Calculated properties

Calculations on ZrNb7 (R-3m) with r2SCAN yield a Vzz at the Zr nucleus of 3.03 ×10²¹ V/m², an EFG asymmetry parameter η at the Zr site of 0.00, a Zr quadrupolar coupling magnitude of 12.9 MHz and a maximum zirconium nuclear quadrupole resonance (NQR) frequency of 3.87 MHz.

Calculations on CuHgSeCl (Pbam) with r2SCAN yield an rms displacement u_rms of Cu along [100] at T = 298 K of 0.188 Å, an rms displacement of Cu along the b axis at 298 K of 0.152 Å, a u_rms,∥c(Cu, 298 K) of 0.150 Å, an rms displacement u_rms of Hg along [100] at T = 298 K of 0.149 Å, an rms displacement of Hg along the b axis at 298 K of 0.174 Å and a u_rms,∥c(Hg, 298 K) of 0.164 Å.

Calculations on AgIn5 (Cmmm) with PET-OMat-S (machine-learned potential) (remark: doubtful: it relaxed to a cell whose proportions differ from the given one's by over 8%) yield a K0 of 36 GPa.

With r2SCAN shifted to the HSE06 gap, we obtain for KAsF6 (R-3) a refractive index in the long-wavelength limit of 1.41, an ε∞ of 1.99, a real refractive index (589 nm) of 1.42, a Δn(λ → ∞) of 0.008, a birefringence value (Δn) at λ = 589 nm of 0.008 and an Abbe number (νd) of 110.

With r2SCAN+rVV10, we obtain for TaS4 (C2/c) a K0 of 24 GPa.

Calculations on Sr5Ta4O15 (P-3c1) with r2SCAN yield an ωLO,max of 876 cm-1.

Calculations on Hf2N2Se (P-3m1) with r2SCAN yield an in-plane (ab) hole effective mass of 0.69 m_e and a hole effective mass along [001] of 0.35 m_e.

Calculations on Hg2(AsO4)F (C2/c) with r2SCAN with HSE06 band edges yield a p-type doping limit above the VBM of 1.26 eV and an n-type Fermi-level limit below the conduction band edge of -0.32 eV.

With r2SCAN, we obtain for HfVAs (Pnma) (remark: the magnetic order is undecided) a largest local moment of 0.70 Bohr magnetons, a magnetic polarization J of 0.00 T, an absolute value of the spin polarization at EF of 0.00 % and a min(E_non-FM) − EFM of -2 meV per magnetic atom.

With r2SCAN, we obtain for Cs3Rb3MgF8 (R-3m) an in-plane (ab) hole effective mass of 8.5 m_e and a hole effective mass along [001] of 3.5 m_e.

With r2SCAN+rVV10, we obtain for Sr8PtN4 (R-3m) a C11 of 78.7 GPa, a C12 of 24.9 GPa, a C13 of 16.3 GPa, a C33 of 64.8 GPa, a C44 of 12.5 GPa and a C14 of -3.3 GPa.

With r2SCAN, we obtain for HfTi2Ru (Immm) a spectral reflectance R(λ) at 450 nm of 56 %, a spectral reflectance R(λ) at 550 nm of 56 %, a spectral reflectance R(λ) at 633 nm of 57 % and a spectral reflectance R(λ) at 650 nm of 58 %.

With HSE06, we obtain for silicon-site chromium in melt-quenched amorphous O0.5556Na0.2222Si0.2222 (mean over sites) (remark: this method failed its lab check; a learned potential made the glass; HSE06 spreads holes too much in silica) a charge-state transition level (0/+) referenced to the VBM of 1.27 eV, a charge-state transition level (0/+) under the CBM of 3.95 eV, a charge-state transition level (−/0) referenced to the VBM of 3.39 eV, a charge-state transition level (−/0) under the CBM of 1.83 eV, a charge-state transition level (2−/−) referenced to the VBM of 4.99 eV and a charge-state transition level (2−/−) under the CBM of 0.22 eV.

Calculations on oxygen-site chlorine in tetragonal scheelite BiVO4 with r2SCAN with HSE06 band edges (remark: further charges may be stable) yield a free-to-bound emission linewidth at 300 K (hole capture in charge state 0) of 0.60 eV.

Calculations on C20H32CdN4O6S2 (P-1) with HSE06 yield a calculated Eg of 4.01 eV.

With r2SCAN, we obtain for WN (Pm-3m) a Poisson's ratio (Voigt–Reuss–Hill average) of 0.234, a longitudinal acoustic velocity (polycrystalline average) of 6.998 km s⁻¹, a transverse elastic wave velocity in the polycrystal of 4.123 km s⁻¹ and a Debye temperature from elastic constants of 601.6 K.